1. pyrochlore Er₂O₇Ru₂, T/K = 300: DFT (r2SCAN) phonon frequency below which 50% of the heat is carried 51 cm^-1, phonon frequency below which 90% of the heat is carried 196 cm^-1
2. orthorhombic Sr-Ni-Zn compound Sr₃Ni₃Zn (Cmcm, no. 63): DFT (r2SCAN) 400–700 nm absorption cross section per volume of a sphere in water in the small-particle limit 21 μm²/μm³, 700–1350 nm absorption cross section per volume of a sphere in water in the small-particle limit 7.1 μm²/μm³
3. tetragonal Cs₄KI₅ (cesium potassium iodide) (I4/mmm, no. 139): r2SCAN+rVV10 zz component of the K electric-field-gradient tensor in its principal axis system -0.72 ×10²¹ V/m², EFG asymmetry parameter η at the K site 0.00, K quadrupolar coupling constant CQ (absolute value) 1.05 MHz, highest nuclear quadrupole resonance frequency of potassium 0.526 MHz
4. rhombohedral Mn₃Sn₂Se₂ (manganese tin selenide) (R3̄m, no. 166): DFT (r2SCAN) maximum ρλ over the transport axes 28.6 ×10⁻¹⁶ Ω m², spin polarization of the current 30 %
5. orthorhombic TiW₃B₄ (titanium tungsten boride) (Pmm2, no. 25), (110) face: DFT (r2SCAN) surface energy per unit area 2.8 J m⁻²
6. tetragonal Ca-Cu-Sn compound CaCu₆Sn₂ (P4/mmm, no. 123): DFT (r2SCAN) Ca 3d partial density of states at the Fermi level per eV per Ca atom 0.36, Cu 3d partial density of states at the Fermi level per eV per Cu atom 0.11, Sn 5s partial density of states at the Fermi level per eV per Sn atom 0.057, Sn 5p partial density of states at the Fermi level per eV per Sn atom 0.46
7. trigonal Cs₃AgCo₂Br₈ (cesium silver cobalt bromide) (P3̄m1, no. 164): hybrid DFT (HSE06) theoretical direct band gap 3.54 eV
8. P63/mmc Ti2AlC(0001) on Fd-3m MgRh2O4(111): r2SCAN+rVV10 (remark: this method failed a lab check: work of separation) ideal work of separation 3.84 J m⁻²
9. monoclinic CaCu₃Mn₂O₁₂Ru₂ (C2/m, no. 12): r2SCAN+U μ_Mn 3.31 μB, μ_Ru -1.20 μB
10. tetragonal Sr-Mg-Ir-Sn compound Sr₂MgIr₄Sn₃ (P4̄m2, no. 115): DFT (r2SCAN) Mg quadrupolar coupling constant CQ (absolute value) 2.11 MHz, highest nuclear quadrupole resonance frequency of magnesium 0.633 MHz
11. hexagonal AlN (aluminum nitride) (P6₃mc, no. 186), Zn diffusing interstitially, wurtzite, q = 0: DFT (r2SCAN) (0 0 1) in-plane migration barrier 0.40 eV, upper limit of the migration energy for three-dimensional diffusion 2.04 eV
12. tetragonal Ta-Rh-Zn compound Ta₂RhZn (P4mm, no. 99), NM calculation: DFT (r2SCAN) calculated density 13.82 g cm⁻³, atomization energy per atom 5.96 eV/atom, density of states at the Fermi energy 0.64 per eV per atom
13. tetragonal La₂NiPt₄Si₃ (lanthanum nickel platinum silicide) (P4̄m2, no. 115): DFT (r2SCAN) absolute value of the spin moment μS at the Ni site (SOC included) 0.40 μB, total spin moment (SOC included) 0.56 μB per formula unit
14. rhombohedral Y-Sc-Mg-Au compound YSc₂MgAu₄ (R3̄m, no. 166): DFT (r2SCAN) mean Bader effective charge QB of Y 1.78 e, mean Bader effective charge QB of Sc 1.64 e, mean Bader effective charge QB of Mg 1.60 e, mean Bader effective charge QB of Au -1.66 e
15. tetragonal Sr-Pt-Ga compound SrPt₃Ga₄ (P4/mmm, no. 123): DFT (r2SCAN) spectral extent of optical hyperbolicity 0.00 eV, average imaginary part of the interband relative permittivity (800–2500 nm) 40
16. monoclinic RbTcBr₅ (rubidium technetium bromide) (C2/c, no. 15): r2SCAN+rVV10 shortest Tc–Br bond length 2.49 Å, shortest Rb–Br bond length 3.31 Å